Calculated properties

WSe2 [P63mc] | r2SCAN+rVV10 | phonon entropy at 50 K 8.1 J/(mol K) | phonon entropy at 100 K 27.6 J/(mol K) | phonon entropy at 200 K 64.8 J/(mol K) | phonon entropy at 298 K 91.5 J/(mol K) | phonon entropy at 600 K 141.6 J/(mol K) | phonon entropy at 1000 K 179.4 J/(mol K); vs measured: WSe2 (P63/mmc): standard entropy 103.2 J/(mol K) (298 K, from 1460-1600 K data, uncertainty 33, vapour pressure)
Sr5Mn3O12F [P63/m] | r2SCAN+U | phonon entropy at 50 K 46 J/(mol K) | phonon entropy at 100 K 155 J/(mol K) | phonon entropy at 200 K 355 J/(mol K) | phonon entropy at 298 K 508 J/(mol K) | phonon entropy at 600 K 827 J/(mol K) | phonon entropy at 1000 K 1082 J/(mol K)
Ca3Sn2O7 [Cmc21] | r2SCAN | phonon entropy at 50 K 11 J/(mol K) | phonon entropy at 100 K 52 J/(mol K) | phonon entropy at 200 K 152 J/(mol K) | phonon entropy at 298 K 239 J/(mol K) | phonon entropy at 600 K 422 J/(mol K) | phonon entropy at 1000 K 569 J/(mol K)
LiRhO2 [#227] | r2SCAN | phonon entropy at 50 K 2.8 J/(mol K) | phonon entropy at 100 K 13.2 J/(mol K) | phonon entropy at 200 K 42.8 J/(mol K) | phonon entropy at 298 K 70.4 J/(mol K) | phonon entropy at 600 K 130.8 J/(mol K) | phonon entropy at 1000 K 179.6 J/(mol K)
MgHgS2 [I-42d] | r2SCAN | phonon entropy at 50 K 26.8 J/(mol K) | phonon entropy at 100 K 55.6 J/(mol K) | phonon entropy at 200 K 103.6 J/(mol K) | phonon entropy at 298 K 138.0 J/(mol K) | phonon entropy at 600 K 204.4 J/(mol K) | phonon entropy at 1000 K 254.4 J/(mol K)
BaCa2Ti2H14 [I4/mmm] | r2SCAN | phonon entropy at 50 K 13 J/(mol K) | phonon entropy at 100 K 51 J/(mol K) | phonon entropy at 200 K 122 J/(mol K) | phonon entropy at 298 K 182 J/(mol K) | phonon entropy at 600 K 367 J/(mol K) | phonon entropy at 1000 K 560 J/(mol K)
Sr3Al2P4 [Pnnm] | r2SCAN+rVV10 | phonon entropy at 50 K 22.5 J/(mol K) | phonon entropy at 100 K 78.3 J/(mol K) | phonon entropy at 200 K 182.7 J/(mol K) | phonon entropy at 298 K 259.2 J/(mol K) | phonon entropy at 600 K 407.7 J/(mol K) | phonon entropy at 1000 K 520.2 J/(mol K)
CoGaTeO6 [#102] | r2SCAN+U | phonon entropy at 50 K 3.6 J/(mol K) | phonon entropy at 100 K 21.6 J/(mol K) | phonon entropy at 200 K 76.5 J/(mol K) | phonon entropy at 298 K 130.5 J/(mol K) | phonon entropy at 600 K 257.4 J/(mol K) | phonon entropy at 1000 K 365.4 J/(mol K)
Na3DyCl6 [#14] | r2SCAN+rVV10 | phonon entropy at 50 K 58 J/(mol K) | phonon entropy at 100 K 152 J/(mol K) | phonon entropy at 200 K 293 J/(mol K) | phonon entropy at 298 K 385 J/(mol K) | phonon entropy at 600 K 555 J/(mol K) | phonon entropy at 1000 K 682 J/(mol K)
BaBiO(AsO4) [#2] | r2SCAN | phonon entropy at 50 K 26.4 J/(mol K) | phonon entropy at 100 K 71.2 J/(mol K) | phonon entropy at 200 K 146.4 J/(mol K) | phonon entropy at 298 K 204.8 J/(mol K) | phonon entropy at 600 K 325.6 J/(mol K) | phonon entropy at 1000 K 423.2 J/(mol K)
Tb7CoI12 [#148] | r2SCAN+rVV10 | phonon entropy at 50 K 206 J/(mol K) | phonon entropy at 100 K 456 J/(mol K) | phonon entropy at 200 K 770 J/(mol K) | phonon entropy at 298 K 964 J/(mol K) | phonon entropy at 600 K 1308 J/(mol K) | phonon entropy at 1000 K 1562 J/(mol K)
rutile-type vanadium difluoride (VF2) | r2SCAN+U | phonon entropy at 50 K 3.6 J/(mol K) | phonon entropy at 100 K 15.9 J/(mol K) | phonon entropy at 200 K 43.5 J/(mol K) | phonon entropy at 298 K 66.6 J/(mol K) | phonon entropy at 600 K 114.0 J/(mol K) | phonon entropy at 1000 K 151.2 J/(mol K)
KYO2 [#166] | r2SCAN | phonon entropy at 50 K 5.6 J/(mol K) | phonon entropy at 100 K 24.0 J/(mol K) | phonon entropy at 200 K 64.0 J/(mol K) | phonon entropy at 298 K 96.0 J/(mol K) | phonon entropy at 600 K 160.0 J/(mol K) | phonon entropy at 1000 K 209.6 J/(mol K)
AuCr2Se4 [#227] | r2SCAN | phonon entropy at 50 K 32.9 J/(mol K) | phonon entropy at 100 K 91.7 J/(mol K) | phonon entropy at 200 K 186.2 J/(mol K) | phonon entropy at 298 K 250.6 J/(mol K) | phonon entropy at 600 K 368.9 J/(mol K) | phonon entropy at 1000 K 457.1 J/(mol K)
AgAlSi3O8 [P-1] | r2SCAN | phonon entropy at 50 K 27 J/(mol K) | phonon entropy at 100 K 72 J/(mol K) | phonon entropy at 200 K 156 J/(mol K) | phonon entropy at 298 K 229 J/(mol K) | phonon entropy at 600 K 400 J/(mol K) | phonon entropy at 1000 K 550 J/(mol K)
orthorhombic YMnO3 [Pnma] | r2SCAN+U | phonon entropy at 50 K 4.0 J/(mol K) | phonon entropy at 100 K 19.5 J/(mol K) | phonon entropy at 200 K 58.5 J/(mol K) | phonon entropy at 298 K 93.5 J/(mol K) | phonon entropy at 600 K 170.0 J/(mol K) | phonon entropy at 1000 K 231.0 J/(mol K)
GaSiPS [P3m1] | r2SCAN+rVV10 | phonon entropy at 50 K 8.0 J/(mol K) | phonon entropy at 100 K 27.2 J/(mol K) | phonon entropy at 200 K 66.0 J/(mol K) | phonon entropy at 298 K 97.2 J/(mol K) | phonon entropy at 600 K 160.8 J/(mol K) | phonon entropy at 1000 K 210.4 J/(mol K)
Ta2V3Si [#194] | r2SCAN | phonon entropy at 50 K 12.6 J/(mol K) | phonon entropy at 100 K 49.2 J/(mol K) | phonon entropy at 200 K 120.6 J/(mol K) | phonon entropy at 298 K 172.8 J/(mol K) | phonon entropy at 600 K 271.8 J/(mol K) | phonon entropy at 1000 K 347.4 J/(mol K)
YSnF7 [#14] | r2SCAN | phonon entropy at 50 K 17.1 J/(mol K) | phonon entropy at 100 K 62.1 J/(mol K) | phonon entropy at 200 K 152.1 J/(mol K) | phonon entropy at 298 K 221.4 J/(mol K) | phonon entropy at 600 K 363.6 J/(mol K) | phonon entropy at 1000 K 474.3 J/(mol K)
CuGe2P3 [#9] | r2SCAN | phonon entropy at 50 K 11.4 J/(mol K) | phonon entropy at 100 K 43.2 J/(mol K) | phonon entropy at 200 K 105.6 J/(mol K) | phonon entropy at 298 K 154.2 J/(mol K) | phonon entropy at 600 K 251.4 J/(mol K) | phonon entropy at 1000 K 326.4 J/(mol K)
GeAs4Se8 [#216] | r2SCAN+rVV10 | phonon entropy at 50 K 86 J/(mol K) | phonon entropy at 100 K 216 J/(mol K) | phonon entropy at 200 K 403 J/(mol K) | phonon entropy at 298 K 524 J/(mol K) | phonon entropy at 600 K 746 J/(mol K) | phonon entropy at 1000 K 910 J/(mol K)
Cu2SnSeS2 [#36] | r2SCAN | phonon entropy at 50 K 30.0 J/(mol K) | phonon entropy at 100 K 80.4 J/(mol K) | phonon entropy at 200 K 159.0 J/(mol K) | phonon entropy at 298 K 213.0 J/(mol K) | phonon entropy at 600 K 313.8 J/(mol K) | phonon entropy at 1000 K 389.4 J/(mol K)
BaCaSnSb2 [#36] | r2SCAN+rVV10 | phonon entropy at 50 K 49.0 J/(mol K) | phonon entropy at 100 K 110.0 J/(mol K) | phonon entropy at 200 K 188.5 J/(mol K) | phonon entropy at 298 K 236.5 J/(mol K) | phonon entropy at 600 K 322.5 J/(mol K) | phonon entropy at 1000 K 386.0 J/(mol K)
vanadium disulfate (V(SO4)2) [#12] | r2SCAN+U+rVV10 | phonon entropy at 50 K 20 J/(mol K) | phonon entropy at 100 K 55 J/(mol K) | phonon entropy at 200 K 123 J/(mol K) | phonon entropy at 298 K 184 J/(mol K) | phonon entropy at 600 K 328 J/(mol K) | phonon entropy at 1000 K 453 J/(mol K)